At the DFT-PBE level, Hf1 O6 Sn1 Zr1 (P3m1) shows a cell volume V of 100.5 Å³ and a number of atoms in the cell of 9.
According to DFT (LDA), As2 Hg1 Mg1 P2 Sn2 (C2) has a conventional cell volume of 408.5 Å³ and a number of formula units Z of 2.
According to r2SCAN+rVV10, Co2TeSe (Pmmn) has a conventional cell volume of 134.4 Å³ and a number of formula units Z of 2.
At the DFT-PBEsol level, Al1 Mo1 Ni2 (P4/mmm) shows a unit cell volume (Z = 1) of 48.72 Å³ and a volume per atom of 12.18 Å³.
According to DFT-r2SCAN, MgFeSi2N4 (Pc) has a volume of the conventional unit cell of 168.3 Å³ and a number of atoms in the cell of 16.
At the DFT-PBEsol level, CuSe (copper monoselenide) (F-43m) shows a unit cell volume of 158.1 Å³ and a number of formula units Z of 4.
According to DFT-r2SCAN, In2 O1 Th6 (Fm-3m) has a unit-cell volume of 1002 Å³, a number of atoms in the cell of 36 and a volume per atom of 27.84 Å³.
At the DFT-r2SCAN level, Co2 P2 Rb1 (I4/mmm) shows a unit-cell volume (Z = 2) of 185.1 Å³ and a volume per atom of 18.51 Å³.